compound, space group, method, remark, result
Tl2SnO2F2, I4/mmm, DFT-r2SCAN, -, unit cell volume 245.3 Å³; number of atoms in the cell 14
ordered In₀.₅Ga₁.₅Sb₁.₅As₃.₅, "R3m, rhombohedral", PET-MAD-S 1.6 (machine-learned potential), -, unit cell volume (hexagonal axes) 1218 Å³; number of atoms in the cell 42
ordered Ba₀.₅Sr₀.₅TiO₃, "I4mm, tetragonal", SevenNet-0 (machine-learned potential), -, unit cell volume 259.6 Å³; number of atoms in the cell 20
CsPbO(CO3), C2, DFT-r2SCAN, -, unit cell volume 668.4 Å³; number of formula units Z 4
NiCaAs₂, "Cmcm, orthorhombic", DFT-r2SCAN, -, unit cell volume (16 atoms) 299.4 Å³
Al₂In₆Sb₅As₃, "Cm, monoclinic", DFT-HSE06, -, unit cell volume 990.2 Å³; number of formula units Z 2
BaFe2ZrO6, P4/mmm, rigid-ion Morse (force field), -, unit cell volume 115.3 Å³; number of atoms in the cell 10
Ag₂CaO₄, "I4₁/a, tetragonal", MACE-MPA-0 (machine-learned potential), -, unit cell volume (28 atoms) 369.4 Å³
NbCdI4, C2/m, vdW-DF-C09, "doubtful: the cells may be in different spin or electronic states, so their differences needn't come from the stated change", unit cell volume 394.0 Å³; number of formula units Z 2
InSbS, "C2/m, monoclinic", rVV10, -, unit cell volume (Z = 4) 363.1 Å³; volume per atom 30.26 Å³
CuBaO₂, "Cmcm, orthorhombic", r2SCAN+U, -, unit cell volume (16 atoms) 263.8 Å³
CuCd(SeO3)2, P21/c, DFT-PBE, -, unit cell volume (Z = 4) 646.8 Å³